Compound; Space group; Theory; Remark; Result
MnNi₆Pt; P4/mmm; MACE-MPA-0 (machine-learned potential); -; "unit-cell volume 94.53 Å³; number of formula units Z 1; volume per atom 11.82 Å³"
Ca2Co2O5; P4/mmm; DFT (PBEsol); "not the ground state; doubtful"; unit-cell volume (9 atoms) 97.20 Å³
Fe2P-type Pd₂Si; -; r2SCANh; -; "unit-cell volume 125.9 Å³; number of atoms in the cell 9; volume per atom 13.99 Å³"
Fe₂PtPd₂Ni₂; C2/m; EAM (force field); -; "unit-cell volume 178.0 Å³; number of formula units Z 2"
LuZrHgTl5; P4/mmm; r2SCAN meta-GGA; -; unit-cell volume (8 atoms) 196.0 Å³
Ti₂NbPt; Ama2; DFT (PBEsol); -; "unit-cell volume 254.6 Å³; number of formula units Z 4"
ZrV₂O₅; Cmcm; HSE06 hybrid DFT; -; "unit-cell volume (32 atoms) 392.6 Å³; volume per atom 12.27 Å³"
TaNbSb2; C2/m; r2SCAN+rVV10; -; "unit-cell volume 3084 Å³; number of formula units Z 36"
SrCaZr2O6; Fm-3m; DFT (PBE); -; "unit-cell volume 574.3 Å³; number of atoms in the cell 40"
Li2BeTiO4; C2221; r2SCAN meta-GGA; -; "unit-cell volume 320.6 Å³; number of formula units Z 4; volume per atom 10.02 Å³"
Ta₂VN₃; Cm; HSE06 hybrid DFT; -; unit-cell volume (12 atoms) 119.6 Å³
chalcopyrite AgGaTe₂; -; PET-OMAD-S (machine-learned potential); -; unit-cell volume (Z = 4) 480.1 Å³
LaCoPdSb₂; P4/nmm; r2SCAN meta-GGA; -; "unit-cell volume (10 atoms) 210.4 Å³; volume per atom 21.04 Å³"
antifluorite Na₂S; -; DFT (PBE); -; "unit-cell volume 283.2 Å³; number of atoms in the cell 12"
Li₂CuAs; Cmcm; r2SCAN meta-GGA; -; unit-cell volume (16 atoms) 255.1 Å³
InAl₃Sb₄; Pmm2; PET-OMAD-S+D3(BJ) (machine-learned potential); -; "unit-cell volume 234.9 Å³; number of formula units Z 1"
Hf₁₉C₁₂Te₅; P2/m; r2SCAN meta-GGA; -; "unit-cell volume 1146 Å³; number of atoms in the cell 72"
CdRhNiIn; F-43m; r2SCAN meta-GGA; -; "unit-cell volume (Z = 4) 251.0 Å³; volume per atom 15.69 Å³"
Ti₃FeCo₂N; Fd-3m; r2SCAN meta-GGA; -; "unit-cell volume 1350 Å³; number of formula units Z 16"
BaAu₁₀Pb; I4₁/amd; r2SCAN meta-GGA; -; "unit-cell volume 1014 Å³; number of formula units Z 4"
HfZr₃O₈; Pmmm; DFT (PBEsol); -; "unit-cell volume 129.5 Å³; number of formula units Z 1"
K₃SbSe₃S; R3c; r2SCAN+rVV10; -; "unit-cell volume (hexagonal axes, 48 atoms) 1475 Å³; volume per atom 30.73 Å³"
LaLuTe2; R-3m; r2SCAN+rVV10; -; unit-cell volume (hexagonal axes, 12 atoms) 364.1 Å³
RbLiTlAsO₄; Cmc2₁; r2SCAN+rVV10; -; "unit-cell volume 521.3 Å³; number of formula units Z 4"
Pb₄CdTeSe₄; I4/m; r2SCAN meta-GGA; -; unit-cell volume (Z = 2) 586.2 Å³
Mn₂Fe₇Si₃; P-3m1; r2SCAN meta-GGA; -; unit-cell volume (12 atoms) 132.7 Å³
B1 YN; -; r2SCAN+rVV10; -; "unit-cell volume 116.6 Å³; number of atoms in the cell 8; volume per atom 14.57 Å³"
Cu₃Ag; P4/mmm; r2SCAN meta-GGA; -; "unit-cell volume (4 atoms) 51.80 Å³; volume per atom 12.95 Å³"
W₃V₂C₅; P-6m2; r2SCAN meta-GGA; -; "unit-cell volume 99.72 Å³; number of atoms in the cell 10"
Rb2Sc2P2S; I4/mmm; PET-MAD-S 1.6 (machine-learned potential); -; "unit-cell volume 396.3 Å³; number of atoms in the cell 14"
KBiTe; P-3m1; optB86b-vdW; -; unit-cell volume (12 atoms) 532.0 Å³
HfSi; Cmmm; optB88-vdW; -; "unit-cell volume (4 atoms) 71.98 Å³; volume per atom 17.99 Å³"